Q: What does r2SCAN+rVV10 give for OsNa₂Br₆ [P2₁/c, #14]?
A: The hole mass (at 7° from [10−1]) is 3.2 m_e and the hole mass (at 27° from [101]) is 12 m_e.